First-principles data

r2SCAN+rVV10 gives C6Br2F4 (space group P21/c) a cell volume (Z = 4) of 726.2 Å³ and a volume per atom of 15.13 Å³. HSE06 gives Li6AgPdGa4Al6 (space group P-62m, No. 189) a cell volume (18 atoms) of 284.3 Å³. HSE06 predicts that Ag4ZnCuAl2 (space group Cmmm) has a cell volume (16 atoms) of 252.3 Å³. r2SCAN+rVV10 predicts that Ga2Ge2AsTe (space group R3m, No. 160) has a cell volume (hexagonal axes) of 902.9 Å³ and a number of formula units Z of 6. r2SCAN gives Li2ZnSnSe4 (space group Pc) a cell volume (16 atoms) of 398.2 Å³. r2SCAN+rVV10 gives Be2GeS4 (space group I-4, No. 82) a cell volume of 241.9 Å³ and a number of atoms in the cell of 14. PBE predicts that β-strontium disilicide (space group I41/amd, No. 141) has a cell volume of 275.4 Å³ and a number of atoms in the cell of 12. PBE predicts that Sc2InAlO6 (space group R3, No. 146) has a cell volume (hexagonal axes) of 338.7 Å³, a number of atoms in the cell of 30 and a volume per atom of 11.29 Å³. r2SCAN+SOC gives YZnBC (space group P4/nmm, No. 129) a cell volume (8 atoms) of 105.9 Å³. PET-OMAD-S+D3(BJ) (machine-learned potential) predicts that InGaSSe (space group R3m) has a cell volume (hexagonal axes) of 284.0 Å³ and a number of formula units Z of 3. r2SCAN predicts that LuAlH6 (space group Fm-3m, No. 225) has a cell volume of 418.7 Å³ and a number of atoms in the cell of 32. PET-MAD-S 1.6 (machine-learned potential) predicts that GaBP2 (space group P3m1, No. 156) has a cell volume (Z = 2) of 125.8 Å³ and a volume per atom of 15.72 Å³. r2SCAN+rVV10 predicts that KNa2BP2 (space group P21/c, No. 14) has a cell volume (Z = 4) of 584.9 Å³. r2SCAN gives Hf2Sb3Te (space group Cm, No. 8) a cell volume (Z = 2) of 299.0 Å³. r2SCAN+rVV10 gives ZnGa2GeN4 (space group I-42m, No. 121) a cell volume of 181.1 Å³, a number of atoms in the cell of 16 and a volume per atom of 11.32 Å³. MACE-MPA-0 (machine-learned potential) predicts that FeGaZn (space group Pmmm) has a cell volume (Z = 1) of 47.53 Å³. r2SCAN predicts that Ba3NiIr2O9 (space group P63/mmc, No. 194) has a cell volume (30 atoms) of 406.8 Å³. HSE06 gives ZnCd4Se2Te3 (space group Cm) a cell volume of 625.5 Å³ and a number of formula units Z of 2. MACE-MPA-0 (machine-learned potential) predicts that Ba2HfZrSi2O10 (space group P-1, No. 2) has a cell volume of 236.1 Å³ and a number of atoms in the cell of 16. r2SCAN predicts that LiTl2As (space group R3m, No. 160) has a cell volume (hexagonal axes, Z = 3) of 319.7 Å³. r2SCAN predicts that antiperovskite Ho3InN has a cell volume (Z = 1) of 108.0 Å³. SevenNet-l3i5 (machine-learned potential) predicts that Ga3Al3AsP5 (space group Cm) has a cell volume of 508.6 Å³ and a number of formula units Z of 2. HSE06 gives Hg3Bi3Te5Se (space group Cm, No. 8) (remark: doubtful: the cells may differ in a second way, such as a distortion that only some of them made, so their differences needn't come from the stated change) a cell volume of 762.2 Å³, a number of atoms in the cell of 24 and a volume per atom of 31.76 Å³. PBEsol predicts that Au3AsS3 (space group R3c, No. 161) has a cell volume (hexagonal axes, Z = 6) of 865.6 Å³ and a volume per atom of 20.61 Å³. r2SCAN gives Re4CoB (space group I422, No. 97) a cell volume of 148.1 Å³ and a number of atoms in the cell of 12. PBEsol predicts that AgCuAl3 (space group P3m1) has a cell volume (15 atoms) of 240.1 Å³ and a volume per atom of 16.00 Å³. rev-vdW-DF2 gives ScBN2 (space group Cm, No. 8) a cell volume of 229.6 Å³ and a number of formula units Z of 6. PBEsol predicts that hafnium orthosilicate (HfSiO4) (space group P-421m, No. 113) has a cell volume (Z = 2) of 120.1 Å³. rev-vdW-DF2 gives cesium trifluorostannate (CsSnF3) (space group Pmmn, No. 59) a cell volume of 244.8 Å³, a number of atoms in the cell of 10 and a volume per atom of 24.48 Å³. WC gives MgSc2SnN4 (space group Pmm2) a cell volume (8 atoms) of 107.4 Å³. r2SCAN+U predicts that Sr2CuUO6 (space group P4/mmm) has a cell volume (10 atoms) of 147.4 Å³ and a volume per atom of 14.74 Å³. r2SCAN gives Cs2AgTlCl4F2 (space group I4/mmm, No. 139) a cell volume of 527.6 Å³ and a number of atoms in the cell of 20.